| Formula | Space group | Functional | Result |
|---|---|---|---|
| BaFe2Se4 | I4/m | r2SCAN+rVV10 | unit cell volume (14 atoms) 353.1 Å³; volume per atom 25.22 Å³ |
| La2Ag4ZnGa | R-3m, #166 | DFT-LDA | unit cell volume (hexagonal axes, 24 atoms) 495.3 Å³; volume per atom 20.64 Å³ |
| layered perovskite Sr2MoO4 | I4/mmm, #139 | PET-OMAD-S (machine-learned potential) | unit cell volume 192.5 Å³; number of atoms in the cell 14 |
| GaAl2N3 | Amm2, #38 | HSE06 hybrid DFT | unit cell volume 244.0 Å³; number of formula units Z 4 |
| FeCoB2 | Pmc2_1, #26 | PET-OMat-S (machine-learned potential) | unit cell volume (Z = 2) 62.72 Å³ |
| RbCoVF6 | C2/c, #15 | r2SCAN+U | unit cell volume (36 atoms) 558.7 Å³ |
| InAlTe3 | R3c, #161 | DFT-LDA | unit cell volume (hexagonal axes) 848.4 Å³; number of formula units Z 6; volume per atom 28.28 Å³ |
| Mg2NiRuSb2 | Ibam, #72 | r2SCAN meta-GGA | unit cell volume 453.1 Å³; number of atoms in the cell 24; volume per atom 18.88 Å³ |
| Rb2O8IBr | I-4m2, #119 | SG4 | unit cell volume 481.6 Å³; number of formula units Z 2 |
| Y3Zn2Ge4 | C2/m | r2SCAN meta-GGA | unit cell volume (Z = 2) 364.5 Å³ |
| Cu2FeVO4 | P2_1/m, #11 | r2SCAN+U | unit cell volume 181.8 Å³; number of atoms in the cell 16 |
| Cu2GaAlSe3S | P1, #1 | r2SCAN meta-GGA | unit cell volume 166.8 Å³; number of formula units Z 1 |
| Tm2SbTe3 | P-4m2, #115 | r2SCAN+rVV10 | unit cell volume (6 atoms) 165.7 Å³; volume per atom 27.61 Å³ |
| In4N2AsSb | P3m1, #156 | LAK | unit cell volume 192.0 Å³; number of formula units Z 1; volume per atom 24.00 Å³ |
| WTiSSe2Te | P3m1, #156 | r2SCAN+rVV10 | unit cell volume (12 atoms) 264.1 Å³; volume per atom 22.00 Å³ |
| CsNaZnS2 | C2/c, #15 | r2SCAN+rVV10 | unit cell volume (20 atoms) 515.2 Å³ |